| crystal | symmetry | theory | distance to the next valence band [eV] |
|---|---|---|---|
| Ag5Br2F3 | C2/m | r²SCAN | 0.08 |
| K2AtF | P4/nmm | r²SCAN+rVV10 | 0.00 |